First-principles data

According to HSE12s, indium at the gold position (In_Au) (next to 10 Au and 2 Sn) in zeta′-Au5Sn (1 out of 20) (remark: doubtful) has an electronic density of states near the Fermi level (within about 0.4 eV) of 0.204 states/eV per atom.
According to r2SCAN meta-GGA, silver at the palladium position (Ag_Pd) in ScPdNi2 in P4/mmm (1 out of 8) has an electronic density of states near the Fermi level (within about 0.4 eV) of 0.630 states/eV per atom and a largest single-site spin moment (m_max) of 0.322 μB.